Computed values

In2O3(110) [Ia-3] on HfO2(100) [P42/nmc]; r2SCAN+rVV10 with HSE06 band edges; valence offset (film less substrate) -0.01 eV; conduction offset (film less substrate) -3.72 eV
Bi4Ge3O12(100) [I-43d] on Li2ZrF6(10-10) [P-31m]; r2SCAN+rVV10 with HSE06 band edges; valence offset (film less substrate) 2.87 eV
Ga2Te5(121) [I4/m] on Sb2AsS2(20-1) [C2/m]; r2SCAN+rVV10 with HSE06 band edges; valence offset (film less substrate) -0.871 eV; conduction offset (film less substrate) 0.0180 eV
La2O3(0001) [P-3m1] on CaF2(111) [Fm-3m]; r2SCAN+rVV10 with HSE06 band edges; valence offset (film less substrate) 2.54 eV; conduction offset (film less substrate) -1.68 eV
I-42d CuInTe2(110) on Cmc21 Mg2PN3(100); r2SCAN+rVV10 with HSE06 band edges; valence offset (film less substrate) 0.422 eV; conduction offset (film less substrate) -3.90 eV
MgO2H2(0001) [P-3m1] on NaScO2(0001) [R-3m]; r2SCAN+rVV10 with HSE06 band edges; valence offset (film less substrate) -2.31 eV; conduction offset (film less substrate) -1.55 eV
F-43m InP(110) on Pm-3m KTaO3(110); r2SCAN+rVV10 with HSE06 band edges; valence offset (film less substrate) 3.37 eV; conduction offset (film less substrate) 1.32 eV
Ge(100) [Fd-3m] on SrZrO3(100) [Pm-3m]; r2SCAN+rVV10 with HSE06 band edges; valence offset (film less substrate) 3.91 eV; conduction offset (film less substrate) -0.271 eV
ZrS2(0001) [P-3m1] on AgCd2GaS4(110) [Pmn21]; r2SCAN+rVV10 with HSE06 band edges; valence offset (film less substrate) -0.495 eV; conduction offset (film less substrate) -1.05 eV
P42/nmc ZrO2(101) on Fm-3m Cs2SnCl6(111); r2SCAN+rVV10 with HSE06 band edges; valence offset (film less substrate) 0.336 eV; conduction offset (film less substrate) 2.11 eV
CaZn2P2(0001) [P-3m1] on ZrO2(111) [Fm-3m]; r2SCAN+rVV10 with HSE06 band edges; valence offset (film less substrate) 3.69 eV; conduction offset (film less substrate) 0.19 eV
BeO(11-20) [P63mc] on Sr4P2O(101) [I4/mmm]; r2SCAN+rVV10 with HSE06 band edges; valence offset (film less substrate) -4.27 eV; conduction offset (film less substrate) 3.42 eV
LaAlO3(110) [Pm-3m] on Ge2Sb2Te5(0001) [P-3m1]; r2SCAN+rVV10 with HSE06 band edges; valence offset (film less substrate) -2.78 eV; conduction offset (film less substrate) 1.75 eV
Gd2Ti2O7(100) [Fd-3m] on LiZnN(100) [F-43m]; r2SCAN+rVV10 with HSE06 band edges (remark: 4f levels left out); valence offset (film less substrate) -2.55 eV; conduction offset (film less substrate) 0.0412 eV
BaS(100) [Fm-3m] on SrO2(001) [I4/mmm]; r2SCAN+rVV10 with HSE06 band edges; valence offset (film less substrate) 1.06 eV; conduction offset (film less substrate) -0.578 eV
Mg3P2(110) [Ia-3] on C(110) [Fd-3m]; r2SCAN+rVV10 with HSE06 band edges; valence offset (film less substrate) -0.46 eV; conduction offset (film less substrate) -3.54 eV